Calculated properties

At the GGA-PBEsol level, TaNb$_2$VO$_{10}$ in P4mm, No. 99 shows a unit cell volume of 249.8 Å³, a number of atoms in the cell of 14 and a volume per atom of 17.85 Å³. At the LDA level, O3-type sodium chromite (remark: not the ground state) shows a unit cell volume (hexagonal axes) of 116.2 Å³ and a number of formula units Z of 3. At the GGA-PBEsol level, InGa$_3$N$_2$As$_2$ in R3m, No. 160 shows a unit cell volume (hexagonal axes) of 424.4 Å³ and a number of atoms in the cell of 24. At the r²SCAN+rVV10+SOC level, FrCsAgGaCl6 in F-43m shows a unit cell volume (Z = 4) of 1068 Å³ and a volume per atom of 26.69 Å³. According to GGA-PBEsol, Zn$_2$SSe in R-3m, No. 166 has a unit cell volume (hexagonal axes) of 204.8 Å³, a number of formula units Z of 3 and a volume per atom of 17.06 Å³. According to r²SCAN, Ti$_3$CN$_2$ in P-3m1, No. 164 has a unit cell volume of 58.16 Å³ and a number of atoms in the cell of 6. According to GGA-PBE, ZrO2 in P42/nmc has a unit cell volume (Z = 2) of 68.73 Å³ and a volume per atom of 11.45 Å³. According to HSE06, Rb$_2$PbBr$_4$ in C2/m, No. 12 has a unit cell volume of 551.3 Å³, a number of formula units Z of 2 and a volume per atom of 39.38 Å³. According to GGA-PBEsol, VRe$_2$Si$_2$ in I4/mmm, No. 139 has a unit cell volume (10 atoms) of 131.4 Å³. According to MACE-MPA-0 (machine-learned potential), HfNb$_5$CrN$_7$ in I4mm, No. 107 has a unit cell volume of 305.9 Å³ and a number of formula units Z of 2. At the PBE+D3(BJ) level, Sn4Se5S3 in P3m1 shows a unit cell volume of 291.8 Å³ and a number of formula units Z of 1. According to rVV10, SnSb$_2$Se$_2$Te$_2$ in R3m, No. 160 has a unit cell volume (hexagonal axes) of 657.7 Å³, a number of atoms in the cell of 21 and a volume per atom of 31.32 Å³.